With r2SCAN, we obtain for YZrSi (space group P4/nmm) a plasma frequency of 2.90 eV, an rms band velocity at the Fermi level of 3.21 ×10⁵ m/s, a ρλ of 20.4 ×10⁻¹⁶ Ω m², a min. plasma freq. of 1.70 eV, a largest principal value of ωp of 3.34 eV and a ρλ product along the best axis of 15.9 ×10⁻¹⁶ Ω m².

Calculations on TaMoIr2 (space group P4/mmm) with r2SCAN yield a plasma frequency of 7.41 eV, an rms band velocity at the Fermi level of 6.70 ×10⁵ m/s, a ρλ of 6.53 ×10⁻¹⁶ Ω m², a min. plasma freq. of 7.31 eV, a largest principal value of ωp of 7.45 eV and a ρλ product along the best axis of 6.21 ×10⁻¹⁶ Ω m².

With r2SCAN, we obtain for La2PdPtZn4 (space group Amm2) a plasma frequency of 3.89 eV, an rms band velocity at the Fermi level of 4.96 ×10⁵ m/s, a ρλ of 17.0 ×10⁻¹⁶ Ω m², a min. plasma freq. of 3.01 eV, a largest principal value of ωp of 4.62 eV and a ρλ product along the best axis of 12.6 ×10⁻¹⁶ Ω m².

With r2SCAN, we obtain for Pd₅Pt₂Au₂ (space group P1̄) a plasma frequency of 4.62 eV, an rms band velocity at the Fermi level of 3.18 ×10⁵ m/s, a ρλ of 9.67 ×10⁻¹⁶ Ω m², a min. plasma freq. of 4.11 eV, a largest principal value of ωp of 5.02 eV and a ρλ product along the best axis of 8.35 ×10⁻¹⁶ Ω m².

With r2SCAN, we obtain for VCr₃Al₂ (space group P4mm) a plasma frequency of 3.10 eV, an rms band velocity at the Fermi level of 3.32 ×10⁵ m/s, a ρλ of 18.2 ×10⁻¹⁶ Ω m², a min. plasma freq. of 1.44 eV, a largest principal value of ωp of 3.66 eV and a ρλ product along the best axis of 13.1 ×10⁻¹⁶ Ω m².

Calculations on La₂Co₂Ga (space group Immm) with r2SCAN yield a plasma frequency of 1.90 eV, an rms band velocity at the Fermi level of 2.02 ×10⁵ m/s, a ρλ of 29.6 ×10⁻¹⁶ Ω m², a min. plasma freq. of 1.87 eV, a largest principal value of ωp of 1.94 eV and a ρλ product along the best axis of 28.4 ×10⁻¹⁶ Ω m².

With r2SCAN, we obtain for Ta5Nb5Mo2 (space group C2/m) a plasma frequency of 5.98 eV, an rms band velocity at the Fermi level of 4.58 ×10⁵ m/s, a ρλ of 6.94 ×10⁻¹⁶ Ω m², a min. plasma freq. of 5.91 eV, a largest principal value of ωp of 6.09 eV and a ρλ product along the best axis of 6.73 ×10⁻¹⁶ Ω m².

Calculations on Zr₂Rh₁₂Si₇ (space group P3̄) with r2SCAN yield a plasma frequency of 0.97 eV, an rms band velocity at the Fermi level of 1.86 ×10⁵ m/s, a ρλ of 108 ×10⁻¹⁶ Ω m², a min. plasma freq. of 0.80 eV, a largest principal value of ωp of 1.24 eV and a ρλ product along the best axis of 74.3 ×10⁻¹⁶ Ω m².

Calculations on Y4NiIr3 (space group Pmmm) with r2SCAN yield a plasma frequency of 4.83 eV, an rms band velocity at the Fermi level of 6.63 ×10⁵ m/s, a ρλ of 14.6 ×10⁻¹⁶ Ω m², a min. plasma freq. of 4.09 eV, a largest principal value of ωp of 5.31 eV and a ρλ product along the best axis of 12.1 ×10⁻¹⁶ Ω m².

With r2SCAN, we obtain for Sc₄AlC₂Bi (space group P6̄m2) a plasma frequency of 4.22 eV, an rms band velocity at the Fermi level of 5.93 ×10⁵ m/s, a ρλ of 21.1 ×10⁻¹⁶ Ω m², a min. plasma freq. of 0.55 eV, a largest principal value of ωp of 5.15 eV and a ρλ product along the best axis of 14.3 ×10⁻¹⁶ Ω m².

With r2SCAN+rVV10, we obtain for Ac₃GeSe₂ (space group Immm) a plasma frequency of 3.41 eV, an rms band velocity at the Fermi level of 6.89 ×10⁵ m/s, a ρλ of 29.7 ×10⁻¹⁶ Ω m², a min. plasma freq. of 3.11 eV, a largest principal value of ωp of 3.63 eV and a ρλ product along the best axis of 27.2 ×10⁻¹⁶ Ω m².

With r2SCAN, we obtain for TaRu₃ (space group I4/mmm) a plasma frequency of 5.95 eV, an rms band velocity at the Fermi level of 4.52 ×10⁵ m/s, a ρλ of 6.80 ×10⁻¹⁶ Ω m², a min. plasma freq. of 5.05 eV, a largest principal value of ωp of 6.36 eV and a ρλ product along the best axis of 5.98 ×10⁻¹⁶ Ω m².

Calculations on Y₃Cu₄Ag₂ (space group C2/m) with r2SCAN yield a plasma frequency of 4.63 eV, an rms band velocity at the Fermi level of 5.37 ×10⁵ m/s, a ρλ of 13.1 ×10⁻¹⁶ Ω m², a min. plasma freq. of 3.58 eV, a largest principal value of ωp of 5.28 eV and a ρλ product along the best axis of 10.6 ×10⁻¹⁶ Ω m².

With r2SCAN, we obtain for La₄In₃Si (space group Pmm2) a plasma frequency of 1.90 eV, an rms band velocity at the Fermi level of 3.02 ×10⁵ m/s, a ρλ of 44.6 ×10⁻¹⁶ Ω m², a min. plasma freq. of 0.45 eV, a largest principal value of ωp of 2.92 eV and a ρλ product along the best axis of 19.2 ×10⁻¹⁶ Ω m².

Calculations on TiRh₆Zn₅ (space group Cmmm) with r2SCAN yield a plasma frequency of 4.72 eV, an rms band velocity at the Fermi level of 5.67 ×10⁵ m/s, a ρλ of 13.0 ×10⁻¹⁶ Ω m², a min. plasma freq. of 4.22 eV, a largest principal value of ωp of 5.47 eV and a ρλ product along the best axis of 10.1 ×10⁻¹⁶ Ω m².

With r2SCAN, we obtain for La₃PdSn₃Ge₂ (space group P6̄2m) a plasma frequency of 3.10 eV, an rms band velocity at the Fermi level of 4.51 ×10⁵ m/s, a ρλ of 25.3 ×10⁻¹⁶ Ω m², a min. plasma freq. of 2.10 eV, a largest principal value of ωp of 3.49 eV and a ρλ product along the best axis of 20.6 ×10⁻¹⁶ Ω m².